First-principles data

LuFClI in R3m, no. 160 | PBEsol+D3(BJ) | volume of the unit cell (hexagonal axes): 266.3 Å³ | number of formula units Z: 3
zinc cadmium phosphide (ZnCdP4) in F222, no. 22 | PBE+D3 | unit cell volume: 490.9 Å³ | number of atoms in the cell: 24 | volume per atom: 20.46 Å³
Sn2SiGe5 in Cm, no. 8 | PET-MAD-S 1.6 (machine-learned potential) | unit cell volume: 405.5 Å³ | number of formula units Z: 2
K8Na2In2OS7 in P1 | r²SCAN+rVV10 | unit cell volume (Z = 1): 545.8 Å³ | volume per atom: 27.29 Å³